DFT results

* cubic Ir₃In₃Ge₄ (iridium indium germanide) (No. 229): r2SCAN unit cell volume (40 atoms) 737.6 Å³
* trigonal NaBaVO₄ (sodium barium vanadium oxide) (No. 164): r2SCAN+U unit cell volume 220.9 Å³, number of atoms in the cell 14
* CsAcTeSe (R3m): AM05 unit cell volume (hexagonal axes) 501.0 Å³, number of formula units Z 3
* tetragonal intermetallic LaYGa₆ (No. 123): r2SCAN unit cell volume (8 atoms) 164.7 Å³
* orthorhombic LaRu₂P₂ (lanthanum ruthenium phosphide) (No. 71): r2SCAN unit cell volume 742.0 Å³, number of atoms in the cell 40
* rhombohedral Mn₅Te₆ (manganese telluride) (No. 148): LDA unit cell volume (hexagonal axes, Z = 3) 714.6 Å³, volume per atom 21.65 Å³
* trigonal Sn₇Si₅ (tin silicide) (No. 156): SevenNet-l3i5 (machine-learned potential) unit cell volume 347.2 Å³, number of formula units Z 1, volume per atom 28.93 Å³
* cubic CuGa₅O₈ (copper gallium oxide) (No. 216): r2SCAN unit cell volume (56 atoms) 577.4 Å³